First-principles data

[r²SCAN+rVV10 with HSE06 band edges] P63mc ZnO(10-10) on Imma Zn2SnO4(101) [spinel (111)]: hole barrier from ZnO into Zn₂SnO₄ = 0.767 eV, electron barrier from Zn₂SnO₄ into ZnO = 0.473 eV